Formula; Case; Functional; out-of-plane displacement of outer scandium atoms (positive away from the slab centre) [Å]; out-of-plane displacement of outer boron atoms (positive away from the slab centre) [Å]
cubic scandium dodecaboride; (110) slab, terminated by a half layer of ScB₂ over 5 B; r2SCAN; -0.24; -0.02